{"compound": "Y₃Sc₃C₂ (yttrium scandium carbide)", "space_group": "C2, no. 5", "method": "r²SCAN+SOC", "volume of the unit cell (16 atoms) [Å³]": 361.0}
{"compound": "C13H9CoNO5", "space_group": "Imma", "method": "r²SCAN+rVV10", "volume of the unit cell [Å³]": 1235, "number of atoms in the cell": 116}
{"compound": "Sn₂AlPt₂NiZr₃Li", "space_group": "Imm2, no. 44", "method": "DFT (PBEsol)", "volume of the unit cell (Z = 2) [Å³]": 365.2}
{"compound": "Sc-Ir compound Sc₄Ir₃", "space_group": "R3̄m, no. 166", "method": "r2SCAN meta-GGA", "volume of the unit cell (hexagonal axes) [Å³]": 390.6, "number of formula units Z": 3, "volume per atom [Å³]": 18.60}
{"compound": "BiPbO₂I", "space_group": "Pnma, no. 62", "method": "r²SCAN+rVV10", "volume of the unit cell (20 atoms) [Å³]": 445.4, "volume per atom [Å³]": 22.27}
{"compound": "W-Al compound WAl₂", "space_group": "P6₃/mmc, no. 194", "method": "MACE-MPA-0 (machine-learned potential)", "volume of the unit cell (12 atoms) [Å³]": 206.0, "volume per atom [Å³]": 17.17}
{"compound": "Au-Cu compound Au₃Cu", "space_group": "Pm3̄m, no. 221", "method": "r²SCAN+SOC", "volume of the unit cell (4 atoms) [Å³]": 63.93, "volume per atom [Å³]": 15.98}
{"compound": "Mn-Fe-Pd-Pt compound MnFe₃Pd₂Pt₂", "space_group": "P4mm, no. 99", "method": "DFT (PBE)", "volume of the unit cell (Z = 1) [Å³]": 113.4, "volume per atom [Å³]": 14.17}
{"compound": "TaW2MoN4", "space_group": "Pmm2", "method": "PET-MAD-S 1.6 (machine-learned potential)", "volume of the unit cell (8 atoms) [Å³]": 82.46, "volume per atom [Å³]": 10.31}
{"compound": "SrCaS2", "space_group": "I41/amd", "method": "MACE-MPA-0 (machine-learned potential)", "volume of the unit cell [Å³]": 410.4, "number of formula units Z": 4, "volume per atom [Å³]": 25.65}
{"compound": "Rh-Ni-Sn compound Rh₂NiSn", "space_group": "Fm3̄m, no. 225", "method": "PET-OMat-S (machine-learned potential)", "volume of the unit cell [Å³]": 237.0, "number of formula units Z": 4}
{"compound": "Ti-Co compound TiCo₇", "space_group": "Fm3̄m, no. 225", "method": "DFT (PBEsol)", "volume of the unit cell [Å³]": 347.1, "number of atoms in the cell": 32, "volume per atom [Å³]": 10.85}
{"compound": "InAlPBi", "space_group": "R3m, no. 160", "method": "MACE-MPA-0 (machine-learned potential)", "volume of the unit cell (hexagonal axes) [Å³]": 354.5, "number of atoms in the cell": 12}
{"compound": "Pt₄SiGe₃", "space_group": "Pm, no. 6", "method": "DFT (PBE)", "volume of the unit cell (8 atoms) [Å³]": 132.0}
{"compound": "cubic AlLaO₃", "method": "MACE-MPA-0 (machine-learned potential)", "volume of the unit cell [Å³]": 55.51, "number of formula units Z": 1}
{"compound": "K₃Cu₄F₁₃ (potassium copper fluoride)", "space_group": "I4/mmm, no. 139", "method": "r2SCAN meta-GGA", "volume of the unit cell (Z = 2) [Å³]": 488.8}
{"compound": "Cu-Rh-Al compound CuRhAl₂", "space_group": "P4/mmm, no. 123", "method": "PET-OMat-S (machine-learned potential)", "volume of the unit cell (4 atoms) [Å³]": 53.73, "volume per atom [Å³]": 13.43}
{"compound": "Ti₂TaS₂Se₄", "space_group": "P3m1, no. 156", "method": "rev-vdW-DF2", "volume of the unit cell [Å³]": 193.8, "number of formula units Z": 1}
{"compound": "EuAl₂O₇B₂", "space_group": "R32, no. 155", "method": "r2SCAN meta-GGA", "volume of the unit cell (hexagonal axes, 36 atoms) [Å³]": 500.8}
{"compound": "Sr-Ag-In compound SrAg₄In", "space_group": "F4̄3m, no. 216", "method": "rSCAN", "volume of the unit cell (Z = 4) [Å³]": 514.8}
{"compound": "MgCl₂ (magnesium chloride)", "space_group": "P6₃mc, no. 186", "method": "PET-OMAD-S+D3(BJ) (machine-learned potential)", "volume of the unit cell [Å³]": 125.8, "number of atoms in the cell": 6}
{"compound": "CeCoC2", "space_group": "Cc", "method": "SevenNet-0 (machine-learned potential)", "volume of the unit cell [Å³]": 203.0, "number of atoms in the cell": 16, "volume per atom [Å³]": 12.69}
{"compound": "CrNiF₆ (chromium nickel fluoride)", "space_group": "R3̄, no. 148", "method": "r²SCAN+rVV10", "volume of the unit cell (hexagonal axes, 24 atoms) [Å³]": 264.5, "volume per atom [Å³]": 11.02}
{"compound": "FeCoPt", "space_group": "Imm2", "method": "SevenNet-0 (machine-learned potential)", "volume of the unit cell (Z = 2) [Å³]": 77.33}